| compound | symmetry | functional | result |
|---|---|---|---|
| CIN | R3m | DFT-LDA | unit-cell volume (hexagonal axes, Z = 3) 212.7 Å³ |
| Mg₆Rh₂Pd | P-3m1 | PET-OMAD-S (machine-learned potential) | unit-cell volume 149.7 Å³; number of formula units Z 1; volume per atom 16.63 Å³ |